Simulation summary

[r2SCAN meta-GGA] CuZnGaF6 [P-31c]: volume = 11.9 Å³/atom
[r2SCAN+U] Ba4NpHf3O12 [Im-3m]: energy above the ground-state hull = 25 meV per atom, crystallographic density Dx = 8.22 g/cm³
[r2SCAN meta-GGA] Sr3Al4Ge2 [P-62m]: average QTAIM atomic volume of Sr = 19.2 Å³, average QTAIM atomic volume of Al = 22.8 Å³, average QTAIM atomic volume of Ge = 33.9 Å³
[r2SCAN meta-GGA] Sc2Zr3Sn4 [P21/c]: unscreened plasma frequency = 1.93 eV, √⟨v_F²⟩ = 2.33 ×10⁵ m/s, figure of merit ρ0λ = 32.9 ×10⁻¹⁶ Ω m², lowest plasma frequency ωp = 1.69 eV, ωp,max = 2.17 eV, product of bulk resistivity and mean free path (ρ0λ) along the optimal axis = 27.1 ×10⁻¹⁶ Ω m²
[r2SCAN with HSE06 band edges] löllingite (FeAs2), P substitutional on As: ZPL (e⁻ capture at q = +1) = 0.76 eV, reorganization energy for electron capture by the q = +1 defect = 0.17 eV, avg. phonon energy (e⁻ capture at q = +1) = 32 meV, lower limit on the Huang–Rhys factor for electron capture by a center of charge +1 = 5.3, classical electron capture barrier ΔEb (initial charge +1) = 0.50 eV, peak photon energy emitted if electron capture by the +1 charge state is radiative = 0.59 eV
[r2SCAN meta-GGA] Mg6PtBi2 [P-62m]: EFG asymmetry parameter η at the Bi site = 0.00
[r2SCAN with HSE06 band edges] SbP5O14 [Pnma], S substitutional on O, 8d: 0.01, 0.63, 0.16 (remark: further charges may be stable): charge-state transition level (0/+1) referenced to the VBM = 1.85 eV, charge-state transition level (0/+1) under the CBM = 4.48 eV
[r2SCAN with HSE06 band edges] berlinite-type GaPO4, Zn substitutional on Ga (remark: further charges may be stable): ZPL (e⁻ capture at q = 0) = 4.41 eV, reorganization energy for electron capture by the q = 0 defect = 1.43 eV, avg. phonon energy (e⁻ capture at q = 0) = 85 meV, lower limit on the Huang–Rhys factor for electron capture by a center of charge 0 = 16.8, classical electron capture barrier ΔEb (initial charge 0) = 1.55 eV, peak photon energy emitted if electron capture by the 0 charge state is radiative = 2.98 eV
[PBE0] Na4NpO5 [I4/m], P substituting for O (6-fold site), 1 in 20: calculated largest spacing between adjacent energy levels near the Fermi level = 1.950 eV, calculated gap between the highest occupied and lowest unoccupied levels = 0.672 eV, total magnetization of the cell = 3 μ_B, maximum atom-resolved spin moment = 0.991 μ_B
[r2SCAN meta-GGA] Ti12NiAl3 [P4/mmm]: average QTAIM atomic volume of Ti = 14.3 Å³, average QTAIM atomic volume of Ni = 21.7 Å³, average QTAIM atomic volume of Al = 22.3 Å³
[r2SCAN meta-GGA] Sc2(HPO3)3 [P63/m]: ΔEf = -2.42 eV atom⁻¹
[r2SCAN+rVV10] Mo(110)–MgF2(101) interface: interface distance d_int = 2.07 Å
[r2SCAN+rVV10 and r2SCAN] BaAgAuGeS4 [C2]: stiffness coefficient c44 = 13.5 GPa, stiffness coefficient c55 = 17.1 GPa, stiffness coefficient c66 = 14.0 GPa, stiffness coefficient c15 = -17.9 GPa, stiffness coefficient c25 = -0.9 GPa, stiffness coefficient c35 = -12.4 GPa
[r2SCAN+rVV10] Pm-3m Cu3Au(100) on Pnma Sb2S3(100) (remark: this method failed a lab check: work of separation): interfacial work of separation = 1.17 J/m2
[PBEsol+DMFT at 600 K with a fixed double counting] VNiRh4Ga2 [P4/mmm], double counting: fixed, kelvin: 600: magnetic-ion character at the poorer band edge in DMFT, set to 0 if gapless or if a wide band determines the gap = 0.00 %
[MS-PBEl] Pt2Sn [I4/mmm]: N(E) within ~0.2 eV of EF = 0.347 states/eV per atom, average band velocity magnitude at EF = 10.54 10⁵ m/s
[r2SCAN meta-GGA] SrAs2O6 [P-31m]: electron effective mass in the ab plane = 0.43 m₀, electron effective mass along the c axis = 0.64 m₀
[HSE06 hybrid DFT] BaTe3 [P-421m], N on Te's site, site 4e at 0.2 0.7 0.5: charge-state transition level (0/+1) referenced to the VBM = 0.18 eV, charge-state transition level (0/+1) under the CBM = 1.31 eV, charge-state transition level (-1/0) referenced to the VBM = 0.61 eV, charge-state transition level (-1/0) under the CBM = 0.88 eV
[r2SCAN+rVV10] cubic Cu(110)/tetragonal CuInSe2(110) junction (remark: this method failed a lab check: work of separation): interfacial work of separation = 1.52 J/m2
[r2SCAN meta-GGA] L12 CoPt3: mean net atomic charge of Co from Bader analysis = 0.79 e, mean net atomic charge of Pt from Bader analysis = -0.26 e
[r2SCAN meta-GGA] TiTa5Mo6 [Immm]: D(EF) with spin-orbit interaction = 0.88 per eV per atom
[r2SCAN meta-GGA] MgTaF6 [P-1]: cohesive energy with SOC = 5.29 eV atom⁻¹
[r2SCAN+U+rVV10] CsTl2MoBr6 [P21/c]: magnitude of the Mo spin magnetic moment with spin-orbit coupling = 2.31 μ_B, spin contribution to the total magnetic moment with SOC = 3.00 μB per formula unit
[r2SCAN meta-GGA] TiNi4As2 [P42/mnm]: total magnetic moment per atom = 0.11 μB/atom